According to v2-sregTM, hexagonal TiMnAs in P-62m, no. 189 (spins up-up-down) has a DOS spin polarization near EF of 11.71 % and a max. atomic spin moment ms of 1.787 μB.

At the HISS level, tetragonal MnAl in P4/mmm, no. 123 (at 15 GPa) shows a DOS spin polarization near EF of -40.82 % and a max. atomic spin moment ms of 3.761 μB. Experimentally, MnAl (τ, P4/mmm) at ambient pressure has an ordered moment of 1.94 μB (for Mn).

At the WC level, trigonal Ag2CoAl3 in P3m1, no. 156 shows a DOS spin polarization near EF of -37.08 % and a max. atomic spin moment ms of 0.982 μB.

According to r2SCAN meta-GGA, trigonal MnCo3Ga2 in P-3m1, no. 164 (-1.2% uniaxial strain along [1-100]) (remark: doubtful) has a DOS spin polarization near EF of 18.42 %.

At the HSE03 level, tetragonal Mn5ZnGa4 in P4/mmm, no. 123 shows a DOS spin polarization near EF of -41.82 % and a max. atomic spin moment ms of 4.058 μB.

At the r2SCAN meta-GGA level, tetragonal CoIr2Pd2 in I4/mmm, no. 139 shows a DOS spin polarization near EF of 7.26 % and a max. atomic spin moment ms of 2.055 μB.

According to revTPSS, cubic perovskite SrVO3 (+2.25% shear strain between [110] and [001]) (remark: doubtful: the k-mesh, or the interpolation on it, may be too coarse) has a DOS spin polarization near EF of 20.11 % and a max. atomic spin moment ms of 0.352 μB.

At the optB86b-vdW level, VFeSb in P63/mmc (+3% uniaxial strain along [1-100], other dimensions held) (remark: doubtful) shows a DOS spin polarization near EF of 10.48 % and a max. atomic spin moment ms of 0.309 μB.